PBEsol+DMFT run on Ta2MoGe2Si4 in C2 finished: Sommerfeld parameter γ = 6.120 mJ/(mol K²)
DFT (r2SCAN) run on Gd2W2O9 in P-1, no. 2 finished: vibrational entropy at 50 K = 23 J/(mol K), vibrational entropy at 100 K = 78 J/(mol K), vibrational entropy at 200 K = 186 J/(mol K), vibrational entropy at 298 K = 274 J/(mol K), vibrational entropy at 600 K = 465 J/(mol K), vibrational entropy at 1000 K = 623 J/(mol K) [observed: Gd2W2O9 (P21/c): standard entropy 361 J/(mol K) (298 K)]
PET-OMat, harmonic, at constant volume, on a structure that the potential relaxed and DFT didn't run on Ti4CoIr in F-43m, no. 216 finished: harmonic vibrational heat capacity at T = 298 K using a machine-learning force field (MLFF) = 139.8 J/(mol K)
r2SCAN+rVV10 run on CuCdAlTe3 in Cm, no. 8 finished: vibrational entropy at 50 K = 44.4 J/(mol K), vibrational entropy at 100 K = 103.8 J/(mol K), vibrational entropy at 200 K = 189.0 J/(mol K), vibrational entropy at 298 K = 244.2 J/(mol K), vibrational entropy at 600 K = 346.2 J/(mol K), vibrational entropy at 1000 K = 422.4 J/(mol K)